r²SCAN gives Sr4AgAu2 (Cm) an Ag 4d orbital occupancy per atom of 9.9, a centroid of the occupied Ag 4d PDOS (E_F = 0) of -5.06 eV, an Au 5d orbital occupancy per atom of 9.9 and a centroid of the occupied Au 5d PDOS (E_F = 0) of -4.73 eV.
r²SCAN predicts that Ca2Ir2Si2C (C2/m) has an Ir 5d orbital occupancy per atom of 7.9, a centroid of the occupied Ir 5d PDOS (E_F = 0) of -4.15 eV, a Si 3p orbital occupancy per atom of 3.2, a centroid of the occupied Si 3p PDOS (E_F = 0) of -3.82 eV, a C 2p orbital occupancy per atom of 3.3 and a centroid of the occupied C 2p PDOS (E_F = 0) of -5.04 eV.
r²SCAN predicts that Zn3Au2CuHf2Sc (Amm2, No. 38) has a Sc 3d orbital occupancy per atom of 2.0, a centroid of the occupied Sc 3d PDOS (E_F = 0) of -2.07 eV, a Hf 5d orbital occupancy per atom of 3.4, a centroid of the occupied Hf 5d PDOS (E_F = 0) of -2.51 eV, a Cu 3d orbital occupancy per atom of 9.7 and a centroid of the occupied Cu 3d PDOS (E_F = 0) of -3.32 eV.
r²SCAN predicts that ScLaS2 (R-3m, No. 166) has a La 5d orbital occupancy per atom of 2.2, a La 4f orbital occupancy per atom of 0.2, a centroid of the occupied La 4f PDOS (E_F = 0) of -2.50 eV, a Sc 3d orbital occupancy per atom of 1.8, a centroid of the occupied Sc 3d PDOS (E_F = 0) of -3.58 eV and a S 3p orbital occupancy per atom of 4.6.
r2SCAN+U gives Nd2CoMnO6 (P21/c) an O 2p orbital occupancy per atom of 5.0 and an O 2p-band center vs. VBM (occupied states) of -2.94 eV.
r2SCAN+rVV10 predicts that C16H10N4O5 (C2/c, No. 15) has a C 2p orbital occupancy per atom of 2.5, a C 2p-band center vs. VBM (occupied states) of -5.44 eV, a H 1s orbital occupancy per atom of 0.6, a H 1s-band center vs. VBM (occupied states) of -6.78 eV, an O 2p orbital occupancy per atom of 4.5 and an O 2p-band center vs. VBM (occupied states) of -4.46 eV.
r2SCAN+rVV10 gives AgPb(BF4)F2 (P1) a B 2p orbital occupancy per atom of 0.8, a B 2p-band center vs. VBM (occupied states) of -7.81 eV, a F 2p orbital occupancy per atom of 5.6 and a F 2p-band center vs. VBM (occupied states) of -4.81 eV.
r²SCAN gives Sr2Rh4GeBi3 (P-4m2, No. 115) a Rh 4d orbital occupancy per atom of 8.6, a centroid of the occupied Rh 4d PDOS (E_F = 0) of -2.33 eV, a Ge 4s orbital occupancy per atom of 1.6, a centroid of the occupied Ge 4s PDOS (E_F = 0) of -8.62 eV, a Ge 4p orbital occupancy per atom of 2.9 and a centroid of the occupied Ge 4p PDOS (E_F = 0) of -2.95 eV.